DFT results

According to r2SCAN+U, iron molybdenum oxide (FeMo2O7) in C2/c, monoclinic has a net moment of 0.00 μB per atom.

At the DFT-PBEsol level, rhombohedral perovskite lanthanum aluminum oxide (pressure: 9 GPa) (remark: doubtful: the differences between the cells may be largely numerical noise or rounding) shows a lowest optical phonon at the zone centre (negative if imaginary) of 26.17 cm⁻¹.

At the DFT-r2SCAN level, intermetallic YNi2Cu3 in P6/mmm, hexagonal shows a net moment of 0.00 μB per atom.

According to DFT-PBE, LiCa2Ag in Fm-3m has a net moment of 0.00 μB per atom.

According to PBEsol, from the optical spectrum, calcium gallium silicide (CaGaSi) in P-6m2, hexagonal (wavelength: 555, thickness: 10) has a plasma energy of the free electrons of 4.55 eV.

According to DFT-PBEsol, Sn2AsSe in P4/mmm, tetragonal has a logarithmic mean energy of the phonons that couple of 11.0 meV, a London penetration depth without defects of 51 nm, a coherence length without defects of 50 nm, a spread of the superconducting gap over the Fermi surface of 26 % and a product of λ and the phonons' mean square energy of 157 meV².

At the PBE+D3(BJ) level, a free-standing 2D crystal of ordered Hf0.5Zr0.5SSe in C2/m, monoclinic (layer count 1) shows a cleavage energy of 0.41 J/m².

At the VASP (PBEsol with hybrid band edges) level, SnSe, doped with 10^20.4 cm⁻³ Na, grown at 500 °C with anion share 1 shows a log10 of the holes per cm³ of 20.40, an acceptor level of 0.00163 eV and a supersaturation of 0.149 eV.